Task: estimate the r2SCAN+U result for dolomite-type CaCo(CO3)2 (at 600 K).
Answer: median free path (heat carriers) 7.8 nm, median speed (heat carriers) 3.5 km/s and median lifetime (heat carriers) 1.9 ps

Task: estimate the r2SCAN+U result for NaMn2FeO6 in C2/m (remark: the magnetic order is undecided).
Answer: net magnetic moment 0.10 μB/atom

Q: What does GGA-PBEsol give for Al2S2Te in I41md?
A: The elastic constant C33 is 52.08 GPa, the elastic constant C44 is 21.84 GPa, the highest zone-centre vibration of the computed cell is 474.5 cm⁻¹, the Poisson's ratio (Hill average) is 0.209, the longitudinal speed of sound in a polycrystal is 4.083 km/s and the transverse speed of sound in a polycrystal is 2.475 km/s.

Q: What does GGA-PBEsol give for Bi2S2Se in Immm?
A: The volume is 29.5 Å³/atom.

Q: What does r²SCAN give for La5Si3O13 in P63/m?
A: The mean Bader basin volume (La) is 19.0 Å³, the mean Bader basin volume (Si) is 2.8 Å³ and the mean Bader basin volume (O) is 15.1 Å³.

Task: estimate the r2SCAN with HSE06 band edges result for a Pd antisite on the Ca site (Pd_Ca) in calcium palladium oxide Ca2PdO4 in Pbam (in equilibrium with the phases into which the crystal would decompose) (remark: further charges may be stable).
Answer: formation energy with Fermi level in mid gap 0.57 eV

Q: What does r²SCAN give for the iridium germanide Ir4Ge5 in P21/m?
A: The states at Fermi level with spin-orbit coupling is 0.17 per eV per atom.

Q: What does r2SCAN+rVV10 give for CoTaS4 in Pmn21?
A: The bulk modulus is 45 GPa.

Task: estimate the r²SCAN result for the lutetium chromium carbide Lu2Cr2C3 in C2/m.
Answer: electrons per atom (filled shells, Lu 5d) 2.1, electrons per atom (filled shells, Lu 4f) 14, band centre from the Fermi level (filled shells, Lu 4f) -4.43 eV, electrons per atom (filled shells, Cr 3d) 5.0, band centre from the Fermi level (filled shells, Cr 3d) -2.82 eV and electrons per atom (filled shells, C 2p) 3.2

Q: What does r2SCAN+rVV10 give for the strontium bismuth telluride Sr2Bi2Te5 in P-3m1?
A: The bulk over shear modulus is 1.64, the longitudinal sound speed is 3.05 km/s, the transverse sound speed is 1.77 km/s, the mean sound speed is 1.96 km/s, the Debye temperature is 177 K and the minimum lattice thermal conductivity is 0.34 W/(m K).

Q: What does r²SCAN give for MgPdAl in Pbcm?
A: The quadrupole coupling size (Pd) is 56.3 MHz, the highest NQR line (Pd) is 16.5 MHz, the field gradient Vzz (Al) is 2.46 ×10²¹ V/m², the field gradient's asymmetry (Al) is 0.65, the quadrupole coupling size (Al) is 8.72 MHz and the highest NQR line (Al) is 2.44 MHz.

Q: What does r2SCAN+rVV10 give for a LaCuO2(11-20)/TiO2(100) [P42/mnm] junction?
A: The work of separation is 0.500 J/m², the shortest distance across is 2.68 Å and the interface dipole is -1.64 eV.